At the r²SCAN level, MoZn4N4 (P21, No. 4) shows a total spin moment of 0.00 μB/formula unit. At the r²SCAN level, Ni2Se3 (P-31c, No. 163) shows a total spin moment of 0.3 μB/formula unit. At the r2SCANh level, Sn16NiMg14SiP32 (P1, No. 1) shows a total spin moment of 0.00 μB/formula unit. According to r²SCAN, NbLa2KO6 (P21/c, No. 14) has a total spin moment of 0.00 μB/formula unit. According to r²SCAN, GaLaBaO4 (P212121, No. 19) has a total spin moment of 0.00 μB/formula unit. At the r²SCAN level, Co4Ti3As4 (Pm, No. 6) shows a total spin moment of 0.00 μB/formula unit. At the r²SCAN level, Cu4Cr (P-1, No. 2) (remark: not the ground state) shows a total spin moment of 0.00 μB/formula unit. At the HSE level, PbCs2Cl4 (I4/mmm, No. 139) shows a total spin moment of 0.00 μB/formula unit. According to r²SCAN, Fe3CaO5 (Cmcm, No. 63) has a total spin moment of 0.00 μB/formula unit. According to PBE+U, Mn2Sb2Sn4O13 (Imm2, No. 44) (remark: another spin order may be lower) has a total spin moment of 6.01 μB/formula unit. At the r²SCAN level, Ir3Cr (P63/mmc, No. 194) shows a total spin moment of 0.98 μB/formula unit. According to r²SCAN, Pb2NaO4 (Fd-3m, No. 227) has a total spin moment of 0.00 μB/formula unit. According to HSE, IrNi5 (Cm) has a total spin moment of 4.97 μB/formula unit. According to GGA-PBEsol, CuAg2Co (C2/m, No. 12) (remark: another spin order may be lower) has a total spin moment of 1.64 μB/formula unit. At the r²SCAN level, Ga3Pt2Si (Pn-3m, No. 224) shows a total spin moment of 0.00 μB/formula unit. At the optB86b-vdW level, gamma-TiAl (P4/mmm) shows a total spin moment of 0.00 μB/formula unit. According to GGA-PBEsol, VZnGa (P63/mmc) (remark: another spin order may be lower) has a total spin moment of 1.02 μB/formula unit. At the r2SCAN+U level, Mo3Fe2Ag4O14 (R3m, No. 160) shows a total spin moment of 0.00 μB/formula unit. At the r²SCAN level, magnesium dicarbide (P-6m2, No. 187) shows a total spin moment of 0.00 μB/formula unit. According to r2SCAN+rVV10, PrNaGeTeS2 (P3m1, No. 156) (remark: 4f moments left out) has a total spin moment of 0.00 μB/formula unit. According to r²SCAN, Pd5Ni (P-62m, No. 189) has a total spin moment of 2.66 μB/formula unit. According to HSE06+D3, BiSb7Te12 (C2/m, No. 12) has a total spin moment of 0.00 μB/formula unit. At the r2SCAN+U+rVV10 level, SnCu6O8 (Fm-3m, No. 225) shows a total spin moment of 0.00 μB/formula unit. According to r²SCAN, Ti3ON3 (I-43m, No. 217) has a total spin moment of 0.00 μB/formula unit.